Computed values

- gamma-ZrH: SevenNet-l3i5 (machine-learned potential) cell volume V 52.98 Å³, number of atoms in the cell 4, volume per atom 13.24 Å³
- Cu4Hg2Si2S4Te3Se (space group #1): PET-OMat-S (machine-learned potential) cell volume V (16 atoms) 371.8 Å³
- Lu6CoO12 (space group R-3): DFT-HSE06 cell volume V (hexagonal axes, 57 atoms) 706.4 Å³
- CsRbCa2Sb2 (space group #99): PET-MAD-S 1.6 (machine-learned potential) cell volume V 253.0 Å³, number of formula units Z 1
- Rb2KIrCl6 (space group #164): r2SCAN+rVV10 cell volume V (10 atoms) 314.6 Å³
- SnSiO4 (space group #14): rigid-ion Morse (force field) cell volume V 120.8 Å³, number of formula units Z 2, volume per atom 10.07 Å³
- Ta2NbRu3 (space group #123): DFT-PBEsol cell volume V (6 atoms) 93.48 Å³
- alpha-cristobalite-like CO2: DFT-PBEsol cell volume V (Z = 4) 90.61 Å³
- Mn2AlHf2N5 (space group #160): DFT-r2SCAN cell volume V (hexagonal axes) 357.3 Å³, number of formula units Z 3
- IrZn4Ga (space group #15): DFT-r2SCAN cell volume V 347.0 Å³, number of formula units Z 4
- antifluorite Li2O: DFT-PBE cell volume V (Z = 4) 98.93 Å³
- GeSe2 (space group P63/mmc): r2SCAN+rVV10 cell volume V (Z = 2) 129.2 Å³, volume per atom 21.54 Å³
- TiTaSe4 (space group P-6m2): PBE+D3(BJ) cell volume V 127.6 Å³, number of formula units Z 1
- CaFI (space group P63/mmc): DFT-PBE cell volume V 226.3 Å³, number of atoms in the cell 6
- Ti3VC2N2 (space group R-3m): DFT-PBE cell volume V (hexagonal axes, Z = 3) 229.8 Å³, volume per atom 9.575 Å³
- Ti8Re (space group #139): DFT-PBEsol cell volume V 291.9 Å³, number of formula units Z 2, volume per atom 16.22 Å³